Simulation summary

monoclinic B<sub>10</sub>CaLa<sub>2</sub>O<sub>19</sub> [No. 5] was studied in r²SCAN, where its refractive index for light polarized at θ = 49° from z and φ = 180° from x equals 1.701, its refractive index for light polarized along the b axis equals 1.701 and its refractive index for light polarized at θ = 41° from z and φ = 0° from x equals 1.759. Within r²SCAN, tetragonal Hf<sub>2</sub>Pd<sub>4</sub>Sb<sub>4</sub>Ti [No. 121] is found to have an ordinary refractive index of 4.282 and a n<sub>c</sub> of 4.183.